Simulation summary

crystal & symmetry & observed & theory & result \\
\hline
Ca4Al & Ibam & - & DFT (r2SCAN) & distance to the convex hull 72 meV atom⁻¹; E$_{coh}$ per atom 2.45 eV per atom; Fermi-level density of states 1.07 per eV per atom; Sommerfeld parameter γ from the bare DOS at E$_F$ 12.65 mJ/(mol K²); density 1.66 g/cc \\
PdAu$_{15}$ & P$\bar{6}$m2, hexagonal & - & DFT (r2SCAN) & distance to the convex hull 11 meV atom⁻¹; E$_{coh}$ per atom 3.48 eV per atom; Fermi-level density of states 0.31 per eV per atom; Sommerfeld parameter γ from the bare DOS at E$_F$ 11.7 mJ/(mol K²); density 18.24 g/cc; ΔE$_f$ with SOC -0.014 eV per atom \\
Sc$_2$HfZr & R3m, rhombohedral & - & DFT (r2SCAN) & distance to the convex hull 80 meV atom⁻¹; E$_{coh}$ per atom 4.96 eV per atom; Fermi-level density of states 1.22 per eV per atom; Sommerfeld parameter γ from the bare DOS at E$_F$ 11.52 mJ/(mol K²); density 6.33 g/cc; ΔE$_f$ with SOC 0.065 eV per atom \\
HfGeTe & P4/nmm, tetragonal & density 9.88 g/cm³ (tetragonal, X-ray density) & r2SCAN+rVV10 & distance to the convex hull 14 meV atom⁻¹; E$_{coh}$ per atom 5.18 eV per atom; Fermi-level density of states 0.12 per eV per atom; Sommerfeld parameter γ from the bare DOS at E$_F$ 0.84 mJ/(mol K²); density 9.92 g/cc; ΔE$_f$ with SOC -0.760 eV per atom \\
BaCu5GaP2 & P4/mmm & - & DFT (r2SCAN) & distance to the convex hull 0.0 meV atom⁻¹; E$_{coh}$ per atom 3.90 eV per atom; Fermi-level density of states 0.25 per eV per atom; Sommerfeld parameter γ from the bare DOS at E$_F$ 5.31 mJ/(mol K²); density 6.67 g/cc \\
Eu$_2$SAt$_2$ & R$\bar{3}$m, rhombohedral & - & r2SCAN+rVV10 & distance to the convex hull 45 meV atom⁻¹; Fermi-level density of states 0.13 per eV per atom; Sommerfeld parameter γ from the bare DOS at E$_F$ 1.55 mJ/(mol K²); density 6.98 g/cc; ΔE$_f$ with SOC -1.818 eV per atom \\
TiTa$_2$Mo$_3$ & P4/mmm, tetragonal & - & DFT (r2SCAN) & distance to the convex hull 49 meV atom⁻¹; E$_{coh}$ per atom 6.37 eV per atom; Fermi-level density of states 1.09 per eV per atom; Sommerfeld parameter γ from the bare DOS at E$_F$ 15.36 mJ/(mol K²); density 11.81 g/cc; ΔE$_f$ with SOC -0.129 eV per atom \\
SrSb$_3$Te$_6$ & P2$_1$/m, monoclinic & - & r2SCAN+rVV10 & distance to the convex hull 65 meV atom⁻¹; E$_{coh}$ per atom 2.97 eV per atom; Fermi-level density of states 0.36 per eV per atom; Sommerfeld parameter γ from the bare DOS at E$_F$ 8.6 mJ/(mol K²); density 5.90 g/cc; ΔE$_f$ with SOC -0.434 eV per atom \\
La$_2$YSi$_2$ & P4/mbm, tetragonal & - & DFT (r2SCAN) & distance to the convex hull 42 meV atom⁻¹; E$_{coh}$ per atom 4.98 eV per atom; Fermi-level density of states 0.28 per eV per atom; Sommerfeld parameter γ from the bare DOS at E$_F$ 3.30 mJ/(mol K²); density 5.08 g/cc \\
Zr$_4$Si$_3$Sb$_5$ & P$\bar{4}$m2, tetragonal & - & DFT (r2SCAN) & distance to the convex hull 27 meV atom⁻¹; E$_{coh}$ per atom 4.75 eV per atom; Fermi-level density of states 0.29 per eV per atom; Sommerfeld parameter γ from the bare DOS at E$_F$ 8.3 mJ/(mol K²); density 6.87 g/cc; ΔE$_f$ with SOC -0.622 eV per atom \\
Ti$_3$Cu$_5$ & Fmmm, orthorhombic & - & DFT (r2SCAN) & distance to the convex hull 85 meV atom⁻¹; E$_{coh}$ per atom 4.24 eV per atom; Fermi-level density of states 0.72 per eV per atom; Sommerfeld parameter γ from the bare DOS at E$_F$ 13.60 mJ/(mol K²); density 7.08 g/cc \\
YMgPd5P2 & P4/mmm & - & DFT (r2SCAN) & distance to the convex hull 0.0 meV atom⁻¹; E$_{coh}$ per atom 4.58 eV per atom; Fermi-level density of states 0.19 per eV per atom; Sommerfeld parameter γ from the bare DOS at E$_F$ 4.14 mJ/(mol K²); density 8.27 g/cc \\
LaRhGa$_4$Ge$_2$ & P4/mmm, tetragonal & - & DFT (r2SCAN) & distance to the convex hull 23 meV atom⁻¹; E$_{coh}$ per atom 4.11 eV per atom; Fermi-level density of states 0.29 per eV per atom; Sommerfeld parameter γ from the bare DOS at E$_F$ 5.44 mJ/(mol K²); density 7.28 g/cc \\
AgNi$_2$S$_3$ & P$\bar{3}$m1, trigonal & - & DFT (r2SCAN) & distance to the convex hull 31 meV atom⁻¹; E$_{coh}$ per atom 3.87 eV per atom; Fermi-level density of states 0.05 per eV per atom; Sommerfeld parameter γ from the bare DOS at E$_F$ 0.66 mJ/(mol K²); density 5.47 g/cc \\
Ca$_5$Au$_{10}$Cd$_2$ & Cmce, orthorhombic & - & DFT (r2SCAN) & distance to the convex hull 0.0 meV atom⁻¹; E$_{coh}$ per atom 3.46 eV per atom; Fermi-level density of states 0.23 per eV per atom; Sommerfeld parameter γ from the bare DOS at E$_F$ 9.4 mJ/(mol K²); density 10.97 g/cc; ΔE$_f$ with SOC -0.702 eV per atom \\
PdIn & C2/m, monoclinic & - & DFT (r2SCAN) & distance to the convex hull 3 meV atom⁻¹; E$_{coh}$ per atom 3.82 eV per atom; Fermi-level density of states 0.34 per eV per atom; Sommerfeld parameter γ from the bare DOS at E$_F$ 1.62 mJ/(mol K²); density 9.84 g/cc \\
MgV2Pd9 & P4/mmm & - & DFT (r2SCAN) & distance to the convex hull 2 meV atom⁻¹; E$_{coh}$ per atom 4.35 eV per atom; Fermi-level density of states 0.80 per eV per atom; Sommerfeld parameter γ from the bare DOS at E$_F$ 22.7 mJ/(mol K²); density 10.17 g/cc \\
Fe3Ir & Pmmn & - & DFT (r2SCAN) & distance to the convex hull 159 meV atom⁻¹; E$_{coh}$ per atom 5.28 eV per atom; Fermi-level density of states 0.69 per eV per atom; Sommerfeld parameter γ from the bare DOS at E$_F$ 6.52 mJ/(mol K²); density 11.92 g/cc; ΔE$_f$ with SOC -0.005 eV per atom \\
Ba2PtAu3Sn4 & P-4m2 & - & DFT (r2SCAN) & distance to the convex hull 33 meV atom⁻¹; E$_{coh}$ per atom 3.98 eV per atom; Fermi-level density of states 0.47 per eV per atom; Sommerfeld parameter γ from the bare DOS at E$_F$ 11.1 mJ/(mol K²); density 9.86 g/cc; ΔE$_f$ with SOC -0.676 eV per atom \\
BaNiSn & C2/m, monoclinic & - & DFT (r2SCAN) & distance to the convex hull 74 meV atom⁻¹; E$_{coh}$ per atom 3.81 eV per atom; Fermi-level density of states 0.60 per eV per atom; Sommerfeld parameter γ from the bare DOS at E$_F$ 4.23 mJ/(mol K²); density 6.22 g/cc; ΔE$_f$ with SOC -0.493 eV per atom \\
Li2BaSi & Pmmn & density 2.95 g/cm³ (experimental) & DFT (r2SCAN) & distance to the convex hull 0.0 meV atom⁻¹; E$_{coh}$ per atom 2.81 eV per atom; Fermi-level density of states 0.08 per eV per atom; Sommerfeld parameter γ from the bare DOS at E$_F$ 0.76 mJ/(mol K²); density 3.01 g/cc \\
Co$_3$Rh$_4$ & I4/mmm, tetragonal & - & DFT (r2SCAN) & distance to the convex hull 60 meV atom⁻¹; E$_{coh}$ per atom 5.10 eV per atom; Fermi-level density of states 0.96 per eV per atom; Sommerfeld parameter γ from the bare DOS at E$_F$ 15.89 mJ/(mol K²); density 10.87 g/cc \\
Y4CoAl & C2/c & - & DFT (r2SCAN) & distance to the convex hull 69 meV atom⁻¹; E$_{coh}$ per atom 4.29 eV per atom; Fermi-level density of states 0.76 per eV per atom; Sommerfeld parameter γ from the bare DOS at E$_F$ 10.80 mJ/(mol K²); density 4.63 g/cc \\
HfTi2Pd2 & I4/mmm & - & DFT (r2SCAN) & distance to the convex hull 36 meV atom⁻¹; E$_{coh}$ per atom 5.30 eV per atom; Fermi-level density of states 0.63 per eV per atom; Sommerfeld parameter γ from the bare DOS at E$_F$ 7.40 mJ/(mol K²); density 9.71 g/cc; ΔE$_f$ with SOC -0.508 eV per atom \\